{"formula": "a-SiO2/a-HfO2 (oxide layer: 50% Nb + 50% Ti)", "xc": "DFT-r2SCAN", "remark": "a learned potential made the glass", "threshold voltage shift ΔV_th [V]": -0.101, "thickness increase [Å]": 2.90, "energy relative to the crystalline oxide, normalised per cation [eV]": 0.075}
{"formula": "amorphous SiO2/largely crystalline HfO2 with a mixed oxide layer of 75% Sc and 25% Zr", "xc": "DFT-r2SCAN", "remark": "a learned potential made the glass", "threshold voltage shift ΔV_th [V]": -0.124, "thickness increase [Å]": 2.226, "energy relative to the crystalline oxide, normalised per cation [eV]": 0.237}